DFT results

With r²SCAN, we obtain for K$_{2}$PbAs$_{2}$O$_{7}$ (#155) a formation energy of -1.58 eV/atom. Calculations on Mg$_{4}$Pd$_{2}$CuAu (#166) with r²SCAN yield a mean Bader charge (Mg) of 1.59 e, a mean Bader charge (Pd) of -1.69 e, a mean Bader charge (Cu) of -1.13 e and a mean Bader charge (Au) of -1.84 e.